## Ni₉MgSb₂ (P4/mmm)
r2SCAN results
volume of the conventional unit cell: 147.4 Å³
number of atoms in the cell: 12
volume per atom: 12.28 Å³

## BiAu₂In (P1)
PBEsol results
volume of the conventional unit cell (Z = 1): 89.29 Å³

## tetragonal ErLiO₂
PBE results
volume of the conventional unit cell (16 atoms): 201.8 Å³

## AlNi₅ (Cmmm)
r2SCAN results
volume of the conventional unit cell: 129.7 Å³
number of atoms in the cell: 12
volume per atom: 10.81 Å³

## ordered In₀.₅Al₀.₅P (R-3m)
PBE results
volume of the conventional unit cell (hexagonal axes): 228.5 Å³
number of atoms in the cell: 12

## perovskite KCoF3 (Pm-3m)
PBE+D3 results
volume of the conventional unit cell: 68.20 Å³
number of atoms in the cell: 5

## Nb5Ge (Cmmm)
r2SCAN results
volume of the conventional unit cell (Z = 2): 209.6 Å³

## B2 ZnTi
PBE results
volume of the conventional unit cell (Z = 1): 31.12 Å³

## Fe₂GeSi (P4/mmm)
PET-OMat-S (machine-learned potential) results
volume of the conventional unit cell: 44.99 Å³
number of formula units Z: 1

## PdRuNb₁₄ (Cmmm)
r2SCAN results
volume of the conventional unit cell (32 atoms): 558.7 Å³

## Hf₄Sc₂RbB₁₀O₂ (P-6m2)
r2SCAN results
volume of the conventional unit cell (Z = 1): 206.3 Å³

## diamond cubic elemental silicon (Fd-3m)
Tersoff (force field) results
volume of the conventional unit cell: 160.0 Å³
number of atoms in the cell: 8
volume per atom: 20.00 Å³